La3FeO6 [Cmc21], spins alternating (001) planes; LAK (remark: doubtful: it includes the strain energy of another functional's geometry); ΔE relative to the FM-initialized calculation 8.20 meV per Fe atom